{"formula": "cristobalite-like GeSe₂", "sg": "I4̄2d", "xc": "r²SCAN", "Frohlich mass (hole) [m₀]": 0.53, "Fröhlich-model mass m* of conduction electrons [m₀]": 0.72}